First-principles data

Ti8InBi2 in C2/m was studied in r2SCAN, where its intraband plasma frequency equals 1.14 eV, its v_F,rms equals 1.42 ×10⁵ m/s, its ρ_0 × λ equals 69.0 ×10⁻¹⁶ Ω m², its plasma frequency along the direction where it is lowest equals 0.53 eV, its Drude plasma energy (maximum over directions) equals 1.52 eV and its ρ_0λ along the best axis equals 50.7 ×10⁻¹⁶ Ω m².

Within r2SCAN, Mn5Ru6Ge in Cmmm is found to have an intraband plasma frequency of 3.14 eV, a v_F,rms of 3.31 ×10⁵ m/s, a ρ_0 × λ of 17.9 ×10⁻¹⁶ Ω m², a plasma frequency along the direction where it is lowest of 3.02 eV, a Drude plasma energy (maximum over directions) of 3.23 eV and a ρ_0λ along the best axis of 16.4 ×10⁻¹⁶ Ω m².

Within r2SCAN, CaHf4N5 in R-3m is found to have an intraband plasma frequency of 5.74 eV, a v_F,rms of 8.05 ×10⁵ m/s, a ρ_0 × λ of 12.8 ×10⁻¹⁶ Ω m², a plasma frequency along the direction where it is lowest of 3.20 eV, a Drude plasma energy (maximum over directions) of 6.66 eV and a ρ_0λ along the best axis of 9.68 ×10⁻¹⁶ Ω m².

Within r2SCAN, In3Sn in P4/mmm is found to have an intraband plasma frequency of 9.73 eV, a v_F,rms of 14.6 ×10⁵ m/s, a ρ_0 × λ of 7.86 ×10⁻¹⁶ Ω m², a plasma frequency along the direction where it is lowest of 9.55 eV, a Drude plasma energy (maximum over directions) of 9.81 eV and a ρ_0λ along the best axis of 7.69 ×10⁻¹⁶ Ω m².

Hf5Ir2In4 in Pbam was studied in r2SCAN, where its intraband plasma frequency equals 2.91 eV, its v_F,rms equals 5.37 ×10⁵ m/s, its ρ_0 × λ equals 32.9 ×10⁻¹⁶ Ω m², its plasma frequency along the direction where it is lowest equals 1.28 eV, its Drude plasma energy (maximum over directions) equals 4.53 eV and its ρ_0λ along the best axis equals 14.4 ×10⁻¹⁶ Ω m².

Sr6Ag3Au in P21/m was studied in r2SCAN, where its intraband plasma frequency equals 2.10 eV, its v_F,rms equals 2.80 ×10⁵ m/s, its ρ_0 × λ equals 35.0 ×10⁻¹⁶ Ω m², its plasma frequency along the direction where it is lowest equals 1.86 eV, its Drude plasma energy (maximum over directions) equals 2.24 eV and its ρ_0λ along the best axis equals 30.7 ×10⁻¹⁶ Ω m².

Nb4VGe3 in I4/mcm was studied in r2SCAN, where its intraband plasma frequency equals 2.25 eV, its v_F,rms equals 3.28 ×10⁵ m/s, its ρ_0 × λ equals 35.1 ×10⁻¹⁶ Ω m², its plasma frequency along the direction where it is lowest equals 2.19 eV, its Drude plasma energy (maximum over directions) equals 2.35 eV and its ρ_0λ along the best axis equals 33.1 ×10⁻¹⁶ Ω m².

Within r2SCAN, Ba5In2As in I4/mcm is found to have an intraband plasma frequency of 1.88 eV, a v_F,rms of 3.20 ×10⁵ m/s, a ρ_0 × λ of 48.4 ×10⁻¹⁶ Ω m², a plasma frequency along the direction where it is lowest of 1.21 eV, a Drude plasma energy (maximum over directions) of 2.14 eV and a ρ_0λ along the best axis of 39.3 ×10⁻¹⁶ Ω m².

Within r2SCAN+rVV10, La6Ge2PS3 in C2/m is found to have an intraband plasma frequency of 2.68 eV, a v_F,rms of 5.80 ×10⁵ m/s, a ρ_0 × λ of 40.4 ×10⁻¹⁶ Ω m², a plasma frequency along the direction where it is lowest of 2.39 eV, a Drude plasma energy (maximum over directions) of 2.86 eV and a ρ_0λ along the best axis of 35.2 ×10⁻¹⁶ Ω m².

Ca2Ni4RhAs3 in P-4m2 was studied in r2SCAN, where its intraband plasma frequency equals 3.22 eV, its v_F,rms equals 2.94 ×10⁵ m/s, its ρ_0 × λ equals 15.4 ×10⁻¹⁶ Ω m², its plasma frequency along the direction where it is lowest equals 1.24 eV, its Drude plasma energy (maximum over directions) equals 3.85 eV and its ρ_0λ along the best axis equals 11.0 ×10⁻¹⁶ Ω m².

Within r2SCAN, Sc2GaAl2 in Amm2 is found to have an intraband plasma frequency of 3.50 eV, a v_F,rms of 3.96 ×10⁵ m/s, a ρ_0 × λ of 18.4 ×10⁻¹⁶ Ω m², a plasma frequency along the direction where it is lowest of 2.80 eV, a Drude plasma energy (maximum over directions) of 4.23 eV and a ρ_0λ along the best axis of 16.3 ×10⁻¹⁶ Ω m².

Within r2SCAN, BaZnGaGe2 in I-4m2 is found to have an intraband plasma frequency of 4.25 eV, a v_F,rms of 8.79 ×10⁵ m/s, a ρ_0 × λ of 25.2 ×10⁻¹⁶ Ω m², a plasma frequency along the direction where it is lowest of 2.04 eV, a Drude plasma energy (maximum over directions) of 5.01 eV and a ρ_0λ along the best axis of 18.7 ×10⁻¹⁶ Ω m².

CaCo2CP in Cmcm was studied in r2SCAN, where its intraband plasma frequency equals 3.57 eV, its v_F,rms equals 4.37 ×10⁵ m/s, its ρ_0 × λ equals 17.5 ×10⁻¹⁶ Ω m², its plasma frequency along the direction where it is lowest equals 2.84 eV, its Drude plasma energy (maximum over directions) equals 4.08 eV and its ρ_0λ along the best axis equals 14.1 ×10⁻¹⁶ Ω m².

ZrTa2Nb in P4/mmm was studied in r2SCAN, where its intraband plasma frequency equals 6.41 eV, its v_F,rms equals 4.68 ×10⁵ m/s, its ρ_0 × λ equals 5.96 ×10⁻¹⁶ Ω m², its plasma frequency along the direction where it is lowest equals 5.51 eV, its Drude plasma energy (maximum over directions) equals 6.82 eV and its ρ_0λ along the best axis equals 5.14 ×10⁻¹⁶ Ω m².

Ni2TiGa in P63/mmc was studied in r2SCAN, where its intraband plasma frequency equals 3.41 eV, its v_F,rms equals 4.52 ×10⁵ m/s, its ρ_0 × λ equals 19.7 ×10⁻¹⁶ Ω m², its plasma frequency along the direction where it is lowest equals 2.21 eV, its Drude plasma energy (maximum over directions) equals 5.02 eV and its ρ_0λ along the best axis equals 9.39 ×10⁻¹⁶ Ω m².

Within r2SCAN, Sc4CS2 in Cmmm is found to have an intraband plasma frequency of 3.37 eV, a v_F,rms of 4.29 ×10⁵ m/s, a ρ_0 × λ of 19.5 ×10⁻¹⁶ Ω m², a plasma frequency along the direction where it is lowest of 2.61 eV, a Drude plasma energy (maximum over directions) of 4.30 eV and a ρ_0λ along the best axis of 12.4 ×10⁻¹⁶ Ω m².

Within r2SCAN+U, Li3Cu4NiO8 in C2/m is found to have an intraband plasma frequency of 1.78 eV, a v_F,rms of 1.96 ×10⁵ m/s, a ρ_0 × λ of 34.4 ×10⁻¹⁶ Ω m², a plasma frequency along the direction where it is lowest of 0.20 eV, a Drude plasma energy (maximum over directions) of 2.61 eV and a ρ_0λ along the best axis of 16.5 ×10⁻¹⁶ Ω m².

Within r2SCAN, Zr2Cr4Co3C3 in C2/c is found to have an intraband plasma frequency of 1.77 eV, a v_F,rms of 1.56 ×10⁵ m/s, a ρ_0 × λ of 27.5 ×10⁻¹⁶ Ω m², a plasma frequency along the direction where it is lowest of 1.31 eV, a Drude plasma energy (maximum over directions) of 2.01 eV and a ρ_0λ along the best axis of 22.2 ×10⁻¹⁶ Ω m².

La2NiBi4 in P-4m2 was studied in r2SCAN+rVV10, where its intraband plasma frequency equals 3.79 eV, its v_F,rms equals 5.33 ×10⁵ m/s, its ρ_0 × λ equals 19.9 ×10⁻¹⁶ Ω m², its plasma frequency along the direction where it is lowest equals 1.31 eV, its Drude plasma energy (maximum over directions) equals 4.54 eV and its ρ_0λ along the best axis equals 14.0 ×10⁻¹⁶ Ω m².

Within r2SCAN, MgNiSb in Pnma is found to have an intraband plasma frequency of 4.06 eV, a v_F,rms of 4.97 ×10⁵ m/s, a ρ_0 × λ of 15.3 ×10⁻¹⁶ Ω m², a plasma frequency along the direction where it is lowest of 3.84 eV, a Drude plasma energy (maximum over directions) of 4.45 eV and a ρ_0λ along the best axis of 12.4 ×10⁻¹⁶ Ω m².

Within r2SCAN, CaCuAs2 in Cmcm is found to have an intraband plasma frequency of 5.85 eV, a v_F,rms of 9.85 ×10⁵ m/s, a ρ_0 × λ of 15.0 ×10⁻¹⁶ Ω m², a plasma frequency along the direction where it is lowest of 1.61 eV, a Drude plasma energy (maximum over directions) of 8.30 eV and a ρ_0λ along the best axis of 8.01 ×10⁻¹⁶ Ω m².

GdYPBr2 in P3m1 was studied in r2SCAN+rVV10, where its intraband plasma frequency equals 2.71 eV, its v_F,rms equals 5.70 ×10⁵ m/s, its ρ_0 × λ equals 39.5 ×10⁻¹⁶ Ω m², its plasma frequency along the direction where it is lowest equals 0.48 eV, its Drude plasma energy (maximum over directions) equals 3.30 eV and its ρ_0λ along the best axis equals 26.6 ×10⁻¹⁶ Ω m².

Within r2SCAN, Y4Ir2Zn in R-3m is found to have an intraband plasma frequency of 4.09 eV, a v_F,rms of 4.66 ×10⁵ m/s, a ρ_0 × λ of 14.2 ×10⁻¹⁶ Ω m², a plasma frequency along the direction where it is lowest of 4.01 eV, a Drude plasma energy (maximum over directions) of 4.13 eV and a ρ_0λ along the best axis of 14.0 ×10⁻¹⁶ Ω m².

Within r2SCAN, La3Zn3Ge in Imm2 is found to have an intraband plasma frequency of 2.21 eV, a v_F,rms of 2.51 ×10⁵ m/s, a ρ_0 × λ of 27.7 ×10⁻¹⁶ Ω m², a plasma frequency along the direction where it is lowest of 0.80 eV, a Drude plasma energy (maximum over directions) of 2.71 eV and a ρ_0λ along the best axis of 18.2 ×10⁻¹⁶ Ω m².